Calculated properties

Crystal, Symmetry, Functional, Result
monoclinic C5H5Cl2Ru, C2/c, r²SCAN+rVV10, nearest neighbours (C–H) 1.08 Å; nearest neighbours (Ru–C) 2.14 Å; nearest neighbours (Ru–Cl) 2.36 Å
tetragonal CeRhAsO, P4/nmm, r2SCAN, nearest neighbours (Ce–O) 2.35 Å; nearest neighbours (Rh–As) 2.44 Å